Computed values

| compound | space group | method | T_c (μ* = 0.10) [K] | T_c (μ* = 0.16) [K] |
|---|---|---|---|---|
| LaMg8Zn4 | I4/mmm | r2SCAN meta-GGA | 0.00 | 0.00 |
| Cu2As | P4/nmm | r2SCAN meta-GGA | 0.66 | 0.11 |
| Ba2IrCu | R3m | PBEsol + spin-orbit coupling | 0.00 | 0.00 |
| LaNi2Si2 | I4/mmm | r2SCAN meta-GGA | 1.4 | 0.33 |
| A15 Mo3Sn | Pm-3n | PBEsol + spin-orbit coupling | 1.6 | 0.32 |
| TaNb2Sn | P4_2/mmc | r2SCAN meta-GGA | 16 | 12 |
| Hf4Al3 | P6/mmm | PBEsol + spin-orbit coupling | 0.00 | 0.00 |
| YCu2Si2 | I4/mmm | r2SCAN meta-GGA | 0.00 | 0.00 |
| Ta2MoRh | Fm-3m | PBEsol + spin-orbit coupling | 7.9 | 4.7 |
| ZrRhGe | Pnma | r2SCAN meta-GGA | 4.3 | 1.9 |
| BaRh3Ga2 | P6/mmm | r2SCAN meta-GGA | 0.30 | 0.00 |